compound, space group, theory, result
Pt₂AlGe, #26, DFT-HSE06, unit cell volume (Z = 2) 126.5 Å³
Cs2UI5Br, I4mm, DFT-PBEsol, unit cell volume 790.5 Å³; number of formula units Z 2; volume per atom 43.92 Å³
Fe2CoNi5, P2/m, PET-OMat-S (machine-learned potential), unit cell volume 88.10 Å³; number of formula units Z 1
TlGdSe2, R-3m, DFT-r2SCAN, "unit cell volume (hexagonal axes, Z = 3) 356.8 Å³"
YTaBr3Cl5, P1, DFT (LDA), unit cell volume 273.2 Å³; number of formula units Z 1
TiMoSi3C5, P3m1, HSEsol, unit cell volume 111.5 Å³; number of formula units Z 1
Mo₃S₂Se₄, #164, rVV10, unit cell volume 182.2 Å³; number of formula units Z 1
HfNb₃Co₈Cu₄, #221, DFT-r2SCAN, unit cell volume (Z = 1) 198.3 Å³
NaGeP, #160, DFT-PBEsol, "unit cell volume (hexagonal axes, Z = 3) 193.0 Å³"
InBi2Te, P-3m1, r2SCAN+rVV10, unit cell volume 291.8 Å³; number of formula units Z 2
ZnInGeN₃, #169, DFT-r2SCAN, unit cell volume 454.0 Å³; number of atoms in the cell 36
RuAl₂, #123, SevenNet-l3i5 (machine-learned potential), unit cell volume 51.11 Å³; number of atoms in the cell 3; volume per atom 17.04 Å³
LiSrGeSe₃, #162, HSEsol, unit cell volume (Z = 2) 299.6 Å³
TiW, #65, PET-OMAD-S (machine-learned potential), unit cell volume (4 atoms) 62.49 Å³; volume per atom 15.62 Å³
ordered Sr₀.₅Ca₀.₅Ta₂Si₄O₁₄, #1, DFT-r2SCAN, unit cell volume (42 atoms) 593.9 Å³
Cd₃Zn₂Se₂Te₃, #160, Stillinger-Weber (force field), unit cell volume (hexagonal axes) 875.3 Å³; number of formula units Z 3; volume per atom 29.18 Å³
NaScSe₂, #166, DFT-HSE06, "unit cell volume (hexagonal axes, 12 atoms) 276.0 Å³"
FeNi, Pm-3m, EAM (force field), unit cell volume 23.13 Å³; number of formula units Z 1
La₄O₅, #164, DFT-r2SCAN, unit cell volume (63 atoms) 1167 Å³; volume per atom 18.53 Å³
ScGaIn₂O₆, #146, DFT-r2SCAN, "unit cell volume (hexagonal axes, Z = 3) 350.0 Å³; volume per atom 11.67 Å³"
LuHfNO2, Pmma, MACE-MPA-0 (machine-learned potential), unit cell volume (Z = 2) 134.3 Å³; volume per atom 13.43 Å³
ordered Mg₀.₅Cd₀.₅S, #156, DFT-HSE06, unit cell volume 96.34 Å³; number of atoms in the cell 4
TaAl, #123, DFT-PBEsol, unit cell volume 32.74 Å³; number of formula units Z 1
BaLaCuS₂Se, #63, PET-MAD-S 1.6 (machine-learned potential), unit cell volume 641.3 Å³; number of atoms in the cell 24; volume per atom 26.72 Å³